1. Al$_{2}$PSb (R$\bar{3}$m, No. 166): MACE-MPA-0 (machine-learned potential) volume of the unit cell (hexagonal axes) 234.1 Å³, number of atoms in the cell 12
2. CoLiBr$_{4}$ (I$\bar{4}$, No. 82): DFT (LDA) volume of the unit cell 306.3 Å³, number of atoms in the cell 12